Simulation summary

Rb₂S₂O₃·H₂O in C2/m by r2SCAN (remark: has imaginary modes) -> most imaginary phonon frequency -148 cm-1, highest phonon frequency 3780 cm-1, highest longitudinal phonon frequency at gamma 3780 cm-1
Sr₆Co₃ScO₁₂ in P1 by r2SCAN+U (remark: has imaginary modes) -> most imaginary phonon frequency -78 cm-1, highest phonon frequency 624 cm-1, highest longitudinal phonon frequency at gamma 620 cm-1
SnSiF₆ in Fm3̄m by r2SCAN (remark: has imaginary modes) -> most imaginary phonon frequency -70 cm-1, highest phonon frequency 804 cm-1, highest longitudinal phonon frequency at gamma 803 cm-1
TeSe₂O₆ in R3 by r2SCAN+rVV10 (remark: has imaginary modes) -> most imaginary phonon frequency -155 cm-1, highest phonon frequency 813 cm-1
Pb3Zn3V2TeO14 in P321 by r2SCAN (remark: has imaginary modes) -> most imaginary phonon frequency -14 cm-1, highest phonon frequency 907 cm-1, highest longitudinal phonon frequency at gamma 900 cm-1
Sr₂Ag₂IrO₆ in C2/m by r2SCAN (remark: has imaginary modes) -> most imaginary phonon frequency -36 cm-1
Ca4O3(OH)2 in P-3m1 by r2SCAN+rVV10 (remark: has imaginary modes) -> most imaginary phonon frequency -184 cm-1, highest phonon frequency 3813 cm-1, highest longitudinal phonon frequency at gamma 3813 cm-1
InAlCl₄ in Pnma by r2SCAN+rVV10 (remark: has imaginary modes) -> most imaginary phonon frequency -14 cm-1, highest phonon frequency 525 cm-1, highest longitudinal phonon frequency at gamma 525 cm-1
CaAgPO4 in Cmcm by r2SCAN (remark: has imaginary modes) -> most imaginary phonon frequency -23 cm-1, highest phonon frequency 1116 cm-1, highest longitudinal phonon frequency at gamma 1116 cm-1
Cs₂TeI₄Br₂ in I4/mmm by r2SCAN+rVV10 (remark: has imaginary modes) -> most imaginary phonon frequency -11 cm-1, highest phonon frequency 208 cm-1, highest longitudinal phonon frequency at gamma 208 cm-1
GeF₂ in Pnma by r2SCAN+rVV10 (remark: has imaginary modes) -> most imaginary phonon frequency -58 cm-1, highest phonon frequency 618 cm-1, highest longitudinal phonon frequency at gamma 618 cm-1
BaCaMnS₃ in Cmcm by r2SCAN+rVV10 (remark: has imaginary modes) -> most imaginary phonon frequency -26 cm-1, highest phonon frequency 345 cm-1, highest longitudinal phonon frequency at gamma 345 cm-1